CeRhSb (space group P6_3mc) by r2SCAN → density 8.75 g/cm³, cohesive energy 5.03 eV/atom, states at Fermi level 1.445 per eV per atom
BeSO4 (space group I-4) by r2SCAN+rVV10 → density 2.58 g/cm³, energy above competing phases -174 meV/atom, cohesive energy 5.08 eV/atom [expt.: density 2.443 g/cm³ (tetragonal)]
β-AlLi (space group Fd-3m), +2% biaxial strain in the (001) plane by PBEsol → density 1.756 g/cm³, mean distance to the nearest neighbour 2.753 Å, shortest distance from Al to its first shell of neighbours 2.753 Å, longest distance from Al to its first shell of neighbours 2.753 Å, strain normal to the (001) plane -2.291 % [expt.: unstrained AlLi (δ, cubic, Fd-3m): density 1.725 g/cm³]
RaAu (space group Cmcm) by r2SCAN → density 9.65 g/cm³, energy above competing phases -23 meV/atom, cohesive energy 3.15 eV/atom, states at Fermi level 0.62 per eV per atom
Sb5U3Zr (space group P6_3/mcm) by r2SCAN+rVV10 → density 10.03 g/cm³, energy above competing phases -55 meV/atom, cohesive energy 4.95 eV/atom, states at Fermi level 0.57 per eV per atom
AsIrTe (space group P2_13) by r2SCAN → density 10.99 g/cm³, energy above competing phases -55 meV/atom [expt.: AsIrTe (pyrite-type derivative): density 11.19 g/cm³ (298 K, X-ray density)]
Ga3Te3I2Br (space group P31m) by r2SCAN+rVV10 → density 5.02 g/cm³, energy above competing phases 20 meV/atom, cohesive energy 2.86 eV/atom
O3SeTl2 (space group P-3) by r2SCAN+rVV10 → density 7.43 g/cm³, energy above competing phases 33 meV/atom, cohesive energy 3.56 eV/atom
Mo2Ti (space group I4/mmm) by r2SCAN → density 8.46 g/cm³, cohesive energy 5.46 eV/atom, states at Fermi level 0.71 per eV per atom
O44S8ThU6 (space group Fm-3) by r2SCAN → density 3.58 g/cm³, energy above competing phases 40 meV/atom, cohesive energy 5.48 eV/atom
Al2AsSe6Y (space group P1) by r2SCAN → density 4.20 g/cm³, energy above competing phases 34 meV/atom, cohesive energy 3.99 eV/atom
Hf2Co9Si8 (space group P6/mmm) by r2SCAN → density 8.17 g/cm³, energy above competing phases 68 meV/atom, cohesive energy 5.38 eV/atom, states at Fermi level 0.38 per eV per atom
AsCrNa2 (space group Cmcm) by r2SCAN+rVV10 → density 3.20 g/cm³, energy above competing phases 168 meV/atom, cohesive energy 2.53 eV/atom
CoO4Pt (space group P2_1/c) by r2SCAN → density 9.92 g/cm³, energy above competing phases 101 meV/atom, cohesive energy 4.40 eV/atom, states at Fermi level 0.56 per eV per atom
Cu3Au-type NaPb3 by PBE → density 8.82 g/cm³, energy above competing phases -17 meV/atom, cohesive energy 2.59 eV/atom, states at Fermi level 0.57 per eV per atom
HfReSi (space group P-62m) by PBE → density 13.68 g/cm³, energy above competing phases -187 meV/atom, cohesive energy 7.03 eV/atom, states at Fermi level 0.24 per eV per atom
PON (space group R32) by PBE → density 1.94 g/cm³, energy above competing phases 54 meV/atom, cohesive energy 5.00 eV/atom
AlGaTe2 (space group Pna2_1) by r2SCAN+D4 → density 4.72 g/cm³, energy above competing phases 147 meV/atom
PtBrCl (space group Cm) by r2SCAN+rVV10 → density 6.99 g/cm³, energy above competing phases 70 meV/atom, cohesive energy 3.35 eV/atom
NiRh2O4 (space group Imma) by r2SCAN → density 7.16 g/cm³, energy above competing phases 41 meV/atom, cohesive energy 4.77 eV/atom
B2CsNbO6 (space group Cm) by optB86b-vdW → density 3.84 g/cm³, energy above competing phases -11 meV/atom
HRbTe (space group R3m) by r2SCAN+rVV10 → density 3.54 g/cm³, energy above competing phases 53 meV/atom, cohesive energy 2.53 eV/atom
B9Ga4N9S4 (space group P3m1) by r2SCAN+rVV10 → density 3.01 g/cm³
AsBrCa2 (space group I4_1/amd) by r2SCAN → density 3.49 g/cm³